[PBEsol] CGe₅Si₆ (P3m1, no. 156): conventional cell volume (12 atoms) = 234.8 Å³, volume per atom = 19.56 Å³
[PBE] intermetallic DyPtAl (P6̄2m, no. 189): cell volume V (Z = 3) = 178.8 Å³